Simulation summary

Formula; Space group; Functional; Result
PtGeS3; C2/m; HSE06; "calculated Eg (direct) 2.05 eV; calculated band-gap energy (incl. SOC) 2.00 eV; calculated Eg^dir (with SOC) 2.00 eV"
NaP2; C2/m; r2SCAN; "F_vib(50 K) 42 meV per atom; F_vib(100 K) 39 meV per atom; F_vib(200 K) 24 meV per atom; F_vib(298 K) -2 meV per atom; F_vib(600 K) -120 meV per atom; F_vib(1000 K) -335 meV per atom"